Computed values

We ran r2SCAN on Y(HCO2)3 (R3m, rhombohedral) and found that its total-energy difference E(nonpolar reference) − E(polar) is 1074 meV/atom.

We ran r2SCAN on YWN3 (Pmc2_1, orthorhombic) and found that its total-energy difference E(nonpolar reference) − E(polar) is 110 meV/atom.

When PtVO4 (I4_1md, tetragonal) is calculated with r2SCAN, the total-energy difference E(nonpolar reference) − E(polar) is 273 meV/atom.

When CoAsP (P2_1, monoclinic) is calculated with r2SCAN, the total-energy difference E(nonpolar reference) − E(polar) is 390 meV/atom.